DFT results

At the r2SCAN+rVV10 level, wurtzite CdSe (P63mc) shows a unit-cell volume (4 atoms) of 113.7 Å³.

At the PET-OMAD-S+D3(BJ) (machine-learned potential) level, C3Cl6 (P-1) shows a cell volume of 376.4 Å³, a number of atoms in the cell of 18 and a volume per atom of 20.91 Å³.

At the r2SCAN-L level, MgZr4Cu (P4/mmm) shows a cell volume V of 127.2 Å³ and a number of formula units Z of 1.

At the DFT-PBE level, Eu7O7Br4 (R3m) shows a volume of the unit cell (hexagonal axes) of 1181 Å³ and a number of atoms in the cell of 54.

According to r2SCAN0, BaZnGaF7 (P21/c) has a unit cell volume (Z = 4) of 516.8 Å³.

According to DFT-PBEsol, CoNi2In (P4/mmm) has a cell volume of 50.64 Å³ and a number of atoms in the cell of 4.

According to r2SCAN+SOC, Ir4Mg3Si (I4/mmm) has a unit cell volume (Z = 2) of 223.8 Å³.

According to DFT-PBEsol, LaLuB12 (Fm-3m) has a volume of the unit cell (56 atoms) of 549.8 Å³.

At the DFT-r2SCAN level, TlBiF4 (P4/mmm) shows a unit-cell volume (Z = 1) of 105.4 Å³.

According to WC, Sc3RuAg2 (P4/mmm) has a conventional cell volume (6 atoms) of 109.1 Å³ and a volume per atom of 18.19 Å³.

According to DFT-r2SCAN, PdPtCuSn (I-4m2) has a cell volume V (Z = 2) of 123.3 Å³ and a volume per atom of 15.41 Å³.

According to DFT-PBE, ScAlGa6O12 (P1) has a unit cell volume (20 atoms) of 221.8 Å³ and a volume per atom of 11.09 Å³.

According to SevenNet-l3i5 (machine-learned potential), Ca2CuNiO6 (P4/mmm) has a cell volume V (10 atoms) of 109.6 Å³.

According to DFT-HSE06, Cs4Mg2Cd2As3P (Fmm2) has a volume of the unit cell of 1509 Å³ and a number of atoms in the cell of 48.

At the PET-OMat-S (machine-learned potential) level, HfRuN2 (P-6m2) shows a unit cell volume of 44.14 Å³, a number of atoms in the cell of 4 and a volume per atom of 11.03 Å³.

According to PBE+U, Cr3Ni9O16 (P-4m2) has a volume of the conventional unit cell (28 atoms) of 288.1 Å³.